Co6NiTa2V2 [P3m1] was studied in DFT (r2SCAN), where its unit cell volume (11 atoms) equals 134.8 Å³.

InSi2P [Pmm2] was studied in r²SCAN+rVV10, where its unit cell volume equals 270.8 Å³ and its number of formula units Z equals 3.

SnSi2 [P-3m1] was studied in DFT (r2SCAN), where its unit cell volume (Z = 2) equals 146.0 Å³.

Within DFT (r2SCAN), LaIrIn [Pnma] is found to have a unit cell volume (Z = 4) of 277.9 Å³.

Within DFT-PBE, LuFeGaO4 [Cm] is found to have a unit cell volume of 172.7 Å³ and a number of atoms in the cell of 14.

Al4SiC2 [R-3m] was studied in DFT (r2SCAN), where its unit cell volume (hexagonal axes, Z = 3) equals 295.9 Å³.

Within DFT (r2SCAN), Y2ScInC [P4/mmm] is found to have a unit cell volume (Z = 1) of 110.6 Å³.

Within r²SCAN+U, TiVCl6 [R3] is found to have a unit cell volume (hexagonal axes) of 559.2 Å³ and a number of formula units Z of 3.

Ba2AlTaO6 [Fm-3m] was studied in AM05, where its unit cell volume (Z = 4) equals 506.3 Å³.

SiSO [I2_12_12_1] was studied in PET-OMAD-S (machine-learned potential), where its unit cell volume (12 atoms) equals 219.1 Å³.

Within r²SCAN+U+rVV10, Rb2LiFeCl6 [P4/mbm] is found to have a unit cell volume of 487.0 Å³ and a number of atoms in the cell of 20.

Ba16Cu7ThHfTe7O48 [P4/mmm] was studied in r²SCAN+U, where its unit cell volume (Z = 1) equals 1122 Å³.

ZrMo7 [P4/mmm] was studied in DFT (r2SCAN), where its unit cell volume (8 atoms) equals 129.7 Å³.

Within DFT (LDA), TiSnPtSe6 [P3m1] is found to have a unit cell volume of 197.4 Å³ and a number of atoms in the cell of 9.

HgCuO [Cmme] was studied in DFT-PBEsol, where its unit cell volume (12 atoms) equals 210.6 Å³.

Within hybrid DFT (HSE06), Co2InB2 [Cmmm] is found to have a unit cell volume (Z = 2) of 100.2 Å³.

Within DFT (r2SCAN), NaAlSi2S6 [Cc] is found to have a unit cell volume of 940.0 Å³ and a number of formula units Z of 4.

Y3Sc2In2N7 [R-3m] was studied in DFT-PBEsol, where its unit cell volume (hexagonal axes) equals 541.1 Å³ and its number of atoms in the cell equals 42.

Within vdW-DF2, Mg2PI [R3m] is found to have a unit cell volume (hexagonal axes) of 391.5 Å³ and a number of formula units Z of 3.

Nb3Pb [P4/nmm] was studied in DFT (r2SCAN), where its unit cell volume (8 atoms) equals 169.4 Å³.

Within DFT-PBEsol, L12 TaRh3 [Pm-3m] is found to have a unit cell volume of 56.90 Å³ and a number of formula units Z of 1.

Within DFT-PBEsol, NaAgBaCrV2O8 [P3m1] (remark: doubtful) is found to have a unit cell volume of 180.7 Å³ and a number of atoms in the cell of 14.

Within PET-OMAD-S (machine-learned potential), TaMo3N4 [P2/m] is found to have a unit cell volume (8 atoms) of 80.02 Å³.

RuCuZn2 [R-3m] was studied in DFT-PBEsol, where its unit cell volume (hexagonal axes) equals 155.8 Å³, its number of formula units Z equals 3 and its volume per atom equals 12.99 Å³.